Simulation summary

When CrCu5 (Cmmm, #65) is calculated with AM05 (remark: not the ground state), the density of states N(E) averaged over approximately E_F ± 0.2 eV is 0.495 states/eV per atom, the spin polarization ratio near the Fermi energy is 3.60 % and the largest local magnetic moment (spin contribution) is 3.162 Bohr magnetons.

When La2MnSnSe5 (Cmc21, #36) is calculated with r2SCAN+rVV10, the shear modulus of elasticity is 25.8 GPa, the elastic modulus is 67.4 GPa, the ν is 0.31, the ρ_calc is 6.02 g cm⁻³, the bulk modulus B is 57.7 GPa and the universal anisotropy index A^U is 0.57.

When BaGaBi2 (C2/c, #15) is calculated with r2SCAN+rVV10, the average volume per atom is 32.6 A^3/atom.

When Ca2NiTiO6 (R-3, #148) is calculated with r2SCAN+U, the average volume per atom is 10.5 A^3/atom.